Calculated properties

r²SCAN+U+rVV10 gives Rb2NiCl5 [I4mm] an average electron effective mass of 3.30 m0.
r²SCAN predicts that In2WO6 [P212121] has an average electron effective mass of 2.60 m0.
r²SCAN+rVV10 predicts that TlGdSiS4 [P21] has an average electron effective mass of 23.00 m0.
r²SCAN+rVV10 gives CuAl5Te8 [F-43m] an average electron effective mass of 0.63 m0.
r²SCAN gives CaAsP [Cc] an average electron effective mass of 0.49 m0.
r²SCAN+rVV10 gives C₄H₄F₃LiO₆S [P2₁/c] an average electron effective mass of 6.20 m0.
r²SCAN gives SrCaS₂O₈ [R3̄] an average electron effective mass of 0.49 m0.
r²SCAN+rVV10 predicts that ClO₂F [Cc] has an average electron effective mass of 5.60 m0.
r²SCAN+rVV10 predicts that Al₂Se₃ [Imm2] has an average electron effective mass of 0.38 m0.
r²SCAN+rVV10 gives ZnIn₂Cl₈ [C2/m] an average electron effective mass of 0.48 m0.
r²SCAN predicts that Sr₄Th₃ZrN₈ [R3̄m] has an average electron effective mass of 0.45 m0.
vdW-DF3-opt2 predicts that MgPb₂ZnTe₄ [Pmm2] has an average electron effective mass of 0.28 m0.
r²SCAN predicts that AgAl₁₁O₁₇ [Ama2] has an average electron effective mass of 0.74 m0.
r²SCAN predicts that YBiCu₂O₂S₂ [P4mm] has an average electron effective mass of 0.30 m0.
TASK predicts that As₂TeSeCl₂ [P1̄] has an average electron effective mass of 0.63 m0.
Measurements on ZnTe (phase not stated) find an electron mass of 0.122 m_e (3.5 K, cyclotron resonance). r²SCAN+rVV10 predicts that ZnTe [P63mc] has an average electron effective mass of 0.12 m0.
GGA-PBEsol predicts that Hf₃SiO₈ [I4̄2m] has an average electron effective mass of 1.38 m0.
LDA gives B8 MgTe (+4.5% equibiaxial strain in (0001)) an average electron effective mass of 0.26 m0.
r²SCAN+rVV10 gives C4H6B12Cs2I12N2 [C2/m] an average electron effective mass of 0.61 m0.
r²SCAN+U predicts that Ca₃Fe₃SbSi₂O₁₄ [P321] has an average electron effective mass of 6.10 m0.
HSE06 predicts that RbScS₂ [P6₃/mmc] (lattice parameters set to CsScS₂ values) has an average electron effective mass of 0.67 m0.
LDA predicts that MgGeO3 [R32] has an average electron effective mass of 0.32 m0.
TM predicts that Rb₂KAg₃C₆ [C2/m] has an average electron effective mass of 0.66 m0.
r²SCAN+U predicts that LiIn₂CrF₆ [Fm3̄m] has an average electron effective mass of 1.30 m0.